DFT results

r2SCAN+U and HSE06 predicts that MnO₅Se (No. 15) has a maximum polar-mode LO frequency ωLO of 907 cm-1. DFT-r2SCAN predicts that FrO₈PtS₂ (No. 2) has a principal EFG component Vzz at the Fr site of 9.55 ×10²¹ V/m², an EFG asymmetry parameter η at the Fr site of 0.77, a principal EFG component Vzz at the S site of -5.08 ×10²¹ V/m², an EFG asymmetry parameter η at the S site of 0.92, an absolute value of the nuclear quadrupole coupling constant of sulfur of 8.52 MHz and a S NQR frequency ν_NQR (highest line) of 4.83 MHz. DFT-r2SCAN predicts that B on Mg's site next to Sc on Mg's site in MgO (Fm-3m) has a trap level Et − Ev (2+/+) of 4.40 eV, a trap level Et − Ev (+/0) of 5.02 eV and a trap level Et − Ev (0/−) of 4.94 eV. r2SCAN + spin-orbit coupling gives FePd6Pt5 (Immm) a spin contribution to the magnetization of 0.44 T. HSE06 + spin-orbit coupling gives Sb2TeSe2 (R3m) a smallest eigenvalue of the electron effective-mass tensor of 0.15 m0, a largest eigenvalue of the electron effective-mass tensor of 0.39 m0, a me* (DOS) of 0.30 m0, an effective density of states in the conduction band at 300 K of 4.1e+18 cm^-3, a valence-band hole effective mass of 0.23 m0 and a mh* in the lightest direction of 0.21 m0. DFT-r2SCAN gives GeO₂ (No. 40) a compression modulus of 31 GPa. Experiment gives GeO2 (amorphous) a bulk modulus of 23.9 GPa. DFT-r2SCAN predicts that RuSiTi (No. 189) (remark: metallic, and in good metals electrons carry most of the heat) has a B/G of 2.04, a longitudinal elastic wave velocity (vl) of 7.16 km s⁻¹, a vt of 3.90 km s⁻¹, a mean acoustic wave velocity of 4.35 km s⁻¹, a Debye temp. of 535 K and an amorphous limit of the lattice thermal conductivity of 1.4 W/m·K. DFT-r2SCAN predicts that Y2RhPtAl4 (Amm2) has a principal EFG component Vzz at the Rh site of -1.66 ×10²¹ V/m². DFT-r2SCAN predicts that InN₆Re₃ (No. 182) (temperature: 300) has a lattice contribution to the c-axis thermal conductivity at 300 K from Boltzmann transport theory at the r2SCAN level of 6.48 W/m·K. DFT-r2SCAN gives dilute B_P in CuPSiZr (No. 129) (remark: with a chemical potential of -0.81 eV for the replaced atom) a dissolution energy from the elemental solute of 1.23 eV. r2SCAN+rVV10 gives Cl₆Cs₂Th (No. 164) an rms thermal displacement of Cs atoms parallel to c at 298 K of 0.165 Å, a u_rms of Cs perpendicular to c at 298 K of 0.172 Å, an rms thermal displacement of Th atoms parallel to c at 298 K of 0.142 Å, a u_rms of Th perpendicular to c at 298 K of 0.122 Å, an rms thermal displacement of Cl atoms parallel to c at 298 K of 0.177 Å and a u_rms of Cl perpendicular to c at 298 K of 0.185 Å. r2SCAN with HSE06 band edges gives Hᵢ in orthorhombic BeN₂Si (No. 33) a trap level Et − Ev (+/−) of 3.97 eV and a trap depth Ec − Et (+/−) of 2.53 eV.